Computed values

With r²SCAN, we obtain for tetragonal Cs2CdPdF6 in No. 139 an electron DOS effective mass of 4.8 m_e, an electron effective density of states (Nc) at 300 K of 2.7e+20 cm^-3, an energy separation to the next conduction band of 3.69 eV, a hole mass of 3.6 m_e, a hole DOS mass mdh of 4.1 m_e and an effective density of states for holes at T = 300 K of 2e+20 cm^-3. With r2SCAN+U, we obtain for AgCo2F6 in P-1 an electron DOS effective mass of 6.9 m_e, an electron effective density of states (Nc) at 300 K of 4.5e+20 cm^-3, a splitting between the lowest CB and the next like-spin CB of 3.37 eV, a hole mass of 7.1 m_e, a hole DOS mass mdh of 12 m_e and an effective density of states for holes at T = 300 K of 1.1e+21 cm^-3. With r2SCAN+U, we obtain for trigonal Sr3NiOs2O9 in No. 164 an electron DOS effective mass of 14 m_e, an electron effective density of states (Nc) at 300 K of 1.2e+21 cm^-3, a splitting between the lowest CB and the next like-spin CB of 0.00 eV, a hole mass of 2.7 m_e, a hole DOS mass mdh of 11 m_e and an effective density of states for holes at T = 300 K of 9.5e+20 cm^-3. Calculations on hexagonal WMo3Te6Se2 in No. 187 with r2SCAN+rVV10 yield an electron DOS effective mass of 0.94 m_e, an electron effective density of states (Nc) at 300 K of 2.3e+19 cm^-3, an energy separation to the next conduction band of 0.69 eV, a hole mass of 1.2 m_e, a hole DOS mass mdh of 2.1 m_e and an effective density of states for holes at T = 300 K of 7.4e+19 cm^-3. With r2SCAN+rVV10, we obtain for C21H14N4 in P-1 an electron DOS effective mass of 5.2 m_e, an electron effective density of states (Nc) at 300 K of 3e+20 cm^-3, an energy separation to the next conduction band of 0.01 eV, a hole mass of 8.2 m_e, a hole DOS mass mdh of 5.8 m_e and an effective density of states for holes at T = 300 K of 3.5e+20 cm^-3. With r2SCAN+rVV10, we obtain for orthorhombic SrSn4Te5 in No. 71 an electron DOS effective mass of 0.62 m_e, an electron effective density of states (Nc) at 300 K of 1.2e+19 cm^-3, an energy separation to the next conduction band of 0.01 eV, a hole mass of 0.10 m_e, a hole DOS mass mdh of 0.16 m_e and an effective density of states for holes at T = 300 K of 1.6e+18 cm^-3. With r2SCAN+rVV10, we obtain for monoclinic Cs2CuCl3 in No. 15 an electron DOS effective mass of 0.42 m_e, an electron effective density of states (Nc) at 300 K of 6.9e+18 cm^-3, an energy separation to the next conduction band of 0.92 eV, a hole mass of 16 m_e, a hole DOS mass mdh of 18 m_e and an effective density of states for holes at T = 300 K of 1.8e+21 cm^-3. Calculations on ramsdellite TiO2 in Pnma with r²SCAN yield an electron DOS effective mass of 5.3 m_e, an electron effective density of states (Nc) at 300 K of 3e+20 cm^-3, an energy separation to the next conduction band of 0.07 eV, a hole mass of 2.0 m_e, a hole DOS mass mdh of 3.3 m_e and an effective density of states for holes at T = 300 K of 1.5e+20 cm^-3. Experimentally, TiO2 (anatase, I41/amd) has a hole mass of 0.8 m_e.